At the r2SCAN level, Ge4MnNi3Y2 (#21) (remark: doubtful: a missing or small moment may come from starting with too little spin, or none) shows a cell volume (Z = 2) of 318.8 Å³.
According to PBEsol, tetragonal BLiO2 has a volume of the unit cell (16 atoms) of 114.6 Å³.
According to r2SCAN, double perovskite AlCa2NbO6 has a unit cell volume of 221.2 Å³ and a number of formula units Z of 2.
According to HSEsol, Pb3SnSe3Te (R3m) has a volume of the conventional unit cell (hexagonal axes, 24 atoms) of 695.7 Å³.
At the r2SCAN level, Fe4Rh5Zn (#123) shows a cell volume of 133.9 Å³ and a number of atoms in the cell of 10.
At the SevenNet-l3i5 (machine-learned potential) level, Au2CdGa (#194) shows a volume of the unit cell of 157.0 Å³ and a number of atoms in the cell of 8.
According to PET-OMat-S (machine-learned potential), Ba3La4N4Se4Sr (#1) has a unit cell volume of 481.6 Å³, a number of formula units Z of 1 and a volume per atom of 30.10 Å³.
At the PBE level, NbO8TaV2 (#12) shows a unit-cell volume of 269.2 Å³ and a number of formula units Z of 2.
According to PBE, PbZrO3 (Amm2) has a cell volume V (Z = 2) of 149.7 Å³ and a volume per atom of 14.97 Å³.
According to r2SCAN, CN3Nb2Ti2 (#99) has a cell volume V (8 atoms) of 82.41 Å³ and a volume per atom of 10.30 Å³.
According to rVV10, AuIS (#2) (remark: doubtful: it relaxed to a cell whose proportions differ from the given one's by over 8%) has a unit-cell volume (Z = 2) of 174.7 Å³ and a volume per atom of 29.12 Å³.
According to r2SCAN, rock-salt LaS has a volume of the unit cell of 204.9 Å³, a number of formula units Z of 4 and a volume per atom of 25.61 Å³.